Simulation summary

| formula | space group | case | functional | result |
|---|---|---|---|---|
| FeHf4Si | P4/mcc | - | r2SCAN meta-GGA | electronic DOS at the Fermi energy 0.56 per eV per atom |
| 10H-silicon carbide | P3m1 | B_Si defect, site 1b at 1/3 2/3 0.1, in the growth that favours it most | r2SCAN with HSE06 band edges | charge-state +1 formation energy (EF at the VB maximum) 2.87 eV; charge-state 0 formation energy (EF at the VB maximum) 2.30 eV; charge-state -1 formation energy (EF at the VB maximum) 2.94 eV |
| BiRh3O6 | Cmmm | at 600 K | r2SCAN meta-GGA | median free path of the heat carriers 53 nm; v_median of heat-carrying phonons 2.8 km/s; median phonon lifetime (heat-carrying modes) 17 ps |
| MnWNbTa | P4mm | - | r2SCAN meta-GGA | theoretical bandgap energy 0.00 eV |
| Ni2PrB2C | I4/mmm | - | r2SCAN meta-GGA | magnitude of CQ(B) 1.20 MHz; position of the highest-frequency peak in the boron NQR spectrum 0.601 MHz; EFG Vzz (C) -2.15 ×10²¹ V/m²; asymmetry parameter η of the C EFG tensor 0.00 |
| YCu2F8 | I422 | - | r2SCAN meta-GGA | imaginary dielectric function ε2 (interband only) at 3 eV 0.46; imaginary dielectric function ε2 (interband only) at 5 eV 1.8 |
| ZrH2Cl6 | C2/c | - | r2SCAN+rVV10 | electron effective mass for density of states calculations 9.7 mₑ; effective conduction band density of states (300 K) 7.6e+20 per cm³; energy of the next conduction band above the lowest one 0.00 eV; mh 3.1 mₑ; hole DOS effective mass 4.1 mₑ; effective density of states in the valence band at 300 K 2.1e+20 per cm³ |
| AlGaZn2Ti2 | P-6m2 | - | r2SCAN meta-GGA | wavelength of the reflectance dip 480 nm; dip reflectivity R_dip 39 % |